Calculated properties

Calculations on IrPtS2Te2 in Cm with PBE+D3(BJ) yield a volume of the unit cell of 239.9 Å³ and a number of formula units Z of 2. With r²SCAN, we obtain for CsRbLiCdF6 in F-43m, No. 216 a volume of the unit cell (Z = 4) of 623.1 Å³.